* Au1 Ba3 H5 (Cmcm, #63): r2SCAN E_form -0.60 eV per atom
* Ca1 Ge1 Zn1 (P6₃/mmc, #194): PBE E_form -0.54 eV per atom
* Cr3CAs (Cmcm), no spin: r2SCAN E_form 0.09 eV per atom
* MgAgAs-type ScAuSn: LDA E_form -0.87 eV per atom
* Al1 As2 Sc1 (P4̄m2, #115): PBEsol E_form -0.56 eV per atom
* Ag1 Ti3 (I4/mmm, #139): AM05 E_form 0.06 eV per atom
* Sc2Ag4MgAl (P4/mmm), 1 + 1 superlattice: PBEsol E_form -0.34 eV per atom
* Mo1 O8 V2 (Cm, #8): r2SCAN E_form -2.30 eV per atom
* Cu6 Ir3 Sc2 Zn6 (I4/mmm, #139): r2SCAN E_form -0.34 eV per atom
* Ba1 O6 Ta2 (C2/m, #12): PBE E_form -2.97 eV per atom
* Lu1 Pt1 Si1 (F4̄3m, #216): r2SCAN E_form -0.97 eV per atom
* BaSO4 (P-1): r2SCAN E_form -2.42 eV per atom; vs experiment: BaSO4 (Pnma): formation enthalpy -2.531 eV/atom (298.15 K)
* K2SnI6 (I4/m): r2SCAN+rVV10 E_form -0.97 eV per atom
* Bi1 Mn1 O3 (R3c, #161): r2SCAN+rVV10 E_form -1.75 eV per atom
* half-Heusler ZrPdPb (F4̄3m, #216): PBE E_form -0.52 eV per atom
* C3 O9 Y2 (Cm, #8): HSE06 E_form -2.31 eV per atom